Simulation summary

When In2GaAlP4 [R3m] is calculated with PBEsol, the unit cell volume (hexagonal axes) is 546.6 Å³ and the number of formula units Z is 3. When MnPd2In [Fm-3m] is calculated with PBEsol, the unit cell volume (16 atoms) is 251.0 Å³. When Ca6VO8 [Fm-3m] is calculated with HSE06, the volume of the conventional unit cell (Z = 4) is 828.6 Å³. We ran r2SCAN on AlBNSb [P3m1] and found that its unit cell volume (12 atoms) is 180.4 Å³. We ran r2SCAN+rVV10 on KSn2I5 [I4/mcm] and found that its unit-cell volume is 1207 Å³ and its number of atoms in the cell is 32. When TaV4B6 [Cmmm] is calculated with r2SCAN, the unit cell volume is 199.1 Å³ and the number of atoms in the cell is 22. We ran r2SCAN on K2Li(SCN)3 [Pna21] and found that its conventional cell volume is 978.7 Å³ and its number of formula units Z is 4. When Sr2AlSbO6 [P4/mmm] is calculated with r2SCAN, the volume of the conventional unit cell (Z = 1) is 118.5 Å³ and the volume per atom is 11.85 Å³. When NaCaAlF6 [P321] is calculated with r2SCAN, the unit-cell volume is 347.8 Å³ and the number of formula units Z is 3. We ran PBE+U on SrP2V2O8 [R-3] and found that its cell volume V (hexagonal axes, 39 atoms) is 476.6 Å³. When Mg4In [I4/m] is calculated with r2SCAN, the unit cell volume is 225.0 Å³ and the number of atoms in the cell is 10. We ran r2SCAN+rVV10 on Zn3Al2Sb2Te3 [C2] and found that its conventional cell volume (20 atoms) is 571.8 Å³ and its volume per atom is 28.59 Å³. When AsN2F5 [Immm] is calculated with r2SCAN+D3(BJ) (remark: doubtful: two programs disagree under rev-vdW-DF2), the conventional cell volume (Z = 2) is 239.3 Å³. When Be3OF4 [P2/m] is calculated with r2SCAN, the cell volume V (Z = 2) is 155.8 Å³. We ran PET-OMat-S (machine-learned potential) on PtNi2Ga3 [P4/mmm] and found that its cell volume is 80.14 Å³ and its number of atoms in the cell is 6. When ZrAg2Zn [Fm-3m] is calculated with LDA, the unit cell volume (Z = 4) is 265.8 Å³. When ordered Cu2HgGeTe1.5S2.5 [Pm] is calculated with r2SCAN, the conventional cell volume is 368.9 Å³, the number of atoms in the cell is 16 and the volume per atom is 23.05 Å³. We ran PET-OMat-S (machine-learned potential) on Ti2NbC2N [I4mm] and found that its conventional cell volume is 125.9 Å³ and its number of atoms in the cell is 12. When Mg3Hf4N8 [R-3m] is calculated with r2SCAN, the unit cell volume (hexagonal axes, Z = 3) is 540.5 Å³. We ran HSE06 on hübnerite (MnWO4) (remark: not the ground state) and found that its unit-cell volume is 139.3 Å³ and its number of atoms in the cell is 12. When HfZr2S3Se3 [R3] is calculated with HSE06+D3, the conventional cell volume (hexagonal axes) is 660.5 Å³ and the number of formula units Z is 3. We ran MACE-MPA-0+D3(BJ) (machine-learned potential) on MgHgZn2O4 [P3m1] and found that its cell volume is 106.5 Å³ and its number of atoms in the cell is 8. When Cs3FeI3Br2F [Pc] is calculated with r2SCAN+U, the volume of the conventional unit cell is 819.4 Å³ and the number of atoms in the cell is 20. When Mg(BF4)I [P42/ncm] is calculated with r2SCAN, the unit cell volume is 483.3 Å³ and the number of atoms in the cell is 28.